## K₃Na₂IrO₆ (space group C2/m)
r²SCAN results
binding energy per atom relative to free atoms (SOC included): 3.73 eV per atom